Na (110) in contact with HfO2 (210) (polar orthorhombic hafnia structure)
functional: r²SCAN+rVV10 with HSE06 band edges
n-type SBH: 1.43 eV

TiW (100) [bcc (100)]/tetragonal BaTiO3 (100)
functional: r²SCAN+rVV10 with HSE06 band edges
remark: this method failed a lab check: a barrier's change between two metals on one substrate
n-type SBH: 0.19 eV
p-type SBH: 3.10 eV

PtSi (011)/SnO2 (101)
functional: r²SCAN+rVV10 with HSE06 band edges
remark: this method failed a lab check: a barrier's change between two metals on one substrate
n-type SBH: -0.28 eV
p-type SBH: 3.13 eV

Pt(111) on PbWO4(101) (scheelite structure)
functional: r²SCAN+rVV10 with HSE06 band edges
n-type SBH: 2.65 eV

monolayer InSe on ZrSiS
functional: r²SCAN+rVV10 with HSE06 band edges
remark: this method failed a lab check: a barrier's change between two contacts, against spectra
n-type SBH: 0.702 eV
p-type SBH: 1.71 eV

ScGa2 on top of α-Ga2O3 (0001)
functional: r²SCAN with HSE06 band edges
remark: this method failed its lab check
n-type SBH: -0.18 eV
p-type SBH: 4.81 eV

TiAlN2 (001) [rock salt (100)]/Cu2CdSnS4 (001)
functional: r²SCAN+rVV10 with HSE06 band edges
remark: this method failed a lab check: a barrier's change between two metals on one substrate
n-type SBH: 0.462 eV
p-type SBH: 0.608 eV

YSi on top of Ge (001)
functional: r²SCAN with HSE06 band edges
n-type SBH: 0.24 eV
p-type SBH: 0.41 eV

Pd3B on CdS(0001)
functional: r²SCAN with HSE06 band edges
remark: this method failed its lab check
n-type SBH: 0.24 eV
p-type SBH: 1.92 eV

TiS on top of AlGaN2 (0001)
functional: r²SCAN with HSE06 band edges
remark: this method failed its lab check
n-type SBH: 0.89 eV
p-type SBH: 3.29 eV

Nb2AlC on top of AlN (0001)
functional: r²SCAN with HSE06 band edges
remark: this method failed its lab check
n-type SBH: 2.03 eV
p-type SBH: 3.58 eV

Os (0001)/1L antimonene junction
functional: r²SCAN+rVV10 with HSE06 band edges
remark: this method failed a lab check: a barrier's change between two contacts, against spectra
n-type SBH: 0.909 eV
p-type SBH: 0.56 eV

V2B3 (111)/SnSe2 (0001)
functional: r²SCAN+rVV10 with HSE06 band edges
remark: this method failed a lab check: a barrier's change between two metals on one substrate
n-type SBH: 0.168 eV
p-type SBH: 1.10 eV

TaC (100)/RbLaSe2 (0001)
functional: r²SCAN+rVV10 with HSE06 band edges
remark: this method failed a lab check: a barrier's change between two metals on one substrate
n-type SBH: 2.70 eV
p-type SBH: 0.17 eV

amorphous LaTaO4/GaN stack
functional: r²SCAN with hybrid band edges
remark: a learned potential made the glass; this method failed a lab check: barrier for electrons
conduction band offset (LaTaO4 minus GaN): 1.682 eV

Ta3AlC2 (0001)/CaCN2 (01-12)
functional: r²SCAN+rVV10 with HSE06 band edges
remark: this method failed a lab check: a barrier's change between two metals on one substrate
n-type SBH: 2.45 eV
p-type SBH: 2.40 eV